Formula	Space group	Functional	Remark	Result
KZnSb5O12	R-3m	r²SCAN	-	cell volume V (hexagonal axes) 888.1 Å³; number of atoms in the cell 57; volume per atom 15.58 Å³
PdPtSTe	Pmm2	SevenNet-0 (machine-learned potential)	-	cell volume V (4 atoms) 91.89 Å³
Bi₂TeS₂	Pnma	r2SCAN+rVV10	-	cell volume V (Z = 4) 575.4 Å³; volume per atom 28.77 Å³
MnRuO₃(SO₄)	P3̄	r2SCAN+U+rVV10	-	cell volume V (Z = 2) 216.6 Å³
Ti₂TaRu	Fm3̄m	GGA-PBE	-	cell volume V (Z = 4) 254.4 Å³
ZrOTe	P4/nmm	r2SCAN+rVV10	-	cell volume V 119.9 Å³; number of atoms in the cell 6
Cd2SeTe	R3m	BLYP	-	cell volume V (hexagonal axes, 12 atoms) 421.1 Å³; volume per atom 35.10 Å³
sodium octaborate	P2₁/c	RPBE	it relaxed far from the starting structure	cell volume V (92 atoms) 1097 Å³